crystal, symmetry, theory, magnetic moment per atom [μB per atom]
VTl2F4, I4/mmm, HSE06, 0.43
Ce5AgSn3, P63/mcm, r²SCAN, 0.78